DFT results

Calculations on Mn2CoAl (F-43m) with r2SCAN+DMFT at 600 K with a fixed double counting (remark: sensitive to the assumed scattering) yield a S²σ (paramagnetic, DMFT, T = 600 K) of 0.8 μW/(cm K²).